r2SCAN+rVV10, with faces that a learned potential relaxed and DFT didn't gives NaRhBi [I4/mmm] (face: (0 0 1)) an energy of formation of a 5 nm nanocrystal based on surface slabs optimised with an ML potential instead of DFT of -0.113 eV/atom.